[PBEsol] In2BPAs2 in Pm: cell volume V = 263.9 Å³, number of atoms in the cell = 12
[PET-OMat-S (machine-learned potential)] rhombohedral Co2NiIn2 in R3m: cell volume V (hexagonal axes) = 223.0 Å³, number of atoms in the cell = 15, volume per atom = 14.86 Å³
[r²SCAN+U] Sr2MnMoO6 in P1: cell volume V (Z = 2) = 252.2 Å³
[r2SCAN] tetragonal Al2PBi in I-42d: cell volume V (16 atoms) = 409.3 Å³
[PET-OMat-S (machine-learned potential)] monoclinic CoPdGeSi in P21: cell volume V = 110.5 Å³, number of atoms in the cell = 8
[WC] pyrite-type GeN2 in Pa-3: cell volume V = 103.2 Å³, number of atoms in the cell = 12, volume per atom = 8.604 Å³
[r2SCAN] monoclinic NdFeGe2 in P21/m: cell volume V (Z = 2) = 154.2 Å³
[r2SCAN] monoclinic Fr2Ga2Bi2O in C2/m: cell volume V = 472.1 Å³, number of formula units Z = 2
[PBEsol] InZnSiN3 in Cc: cell volume V (Z = 4) = 283.1 Å³
[HISS] monoclinic CuHg2InS4 in Cm: cell volume V = 373.1 Å³, number of formula units Z = 2
[CHGNet 0.3.0 (machine-learned potential)] tetragonal ScAu2 in I4/mmm: cell volume V (Z = 2) = 114.7 Å³, volume per atom = 19.12 Å³
[r2SCAN] Mg2V2O7 in C2/c: cell volume V = 586.1 Å³, number of formula units Z = 4, volume per atom = 13.32 Å³
[r²SCAN+SOC] orthorhombic Ag2Se3 in Immm: cell volume V = 226.8 Å³, number of formula units Z = 2, volume per atom = 22.68 Å³
[r2SCAN] rhombohedral Ca3Y3AgS8 in R-3m: cell volume V (hexagonal axes, Z = 3) = 1050 Å³, volume per atom = 23.34 Å³
[r²SCAN+rVV10] orthorhombic LaAtBr in Cmcm: cell volume V = 425.9 Å³, number of formula units Z = 4
[PBEsol] cubic MnRuCoSn in F-43m: cell volume V (Z = 4) = 221.0 Å³, volume per atom = 13.81 Å³
[r²SCAN-L] tetragonal Sc2PN in P4/mmm: cell volume V = 60.69 Å³, number of atoms in the cell = 4, volume per atom = 15.17 Å³
[r2SCAN] Ta3Mn7FeAl in P3m1: cell volume V = 168.1 Å³, number of formula units Z = 1
[MACE-MPA-0 (machine-learned potential)] monoclinic K2HOCl in P21/m: cell volume V (10 atoms) = 220.0 Å³
[r2SCAN] L12 HoAl3: cell volume V (Z = 1) = 75.00 Å³
[PBEsol] orthorhombic La2Sc in Cmcm: cell volume V = 368.8 Å³, number of atoms in the cell = 12
[PET-OMat-S (machine-learned potential)] monoclinic AgCuSn in Cc: cell volume V = 218.4 Å³, number of formula units Z = 4
[r2SCAN] orthorhombic K2CuAgHf2Se6 in Amm2: cell volume V (Z = 2) = 592.6 Å³
[MACE-MPA-0 (machine-learned potential)] FeAs4 in C2/m: cell volume V = 185.2 Å³, number of formula units Z = 2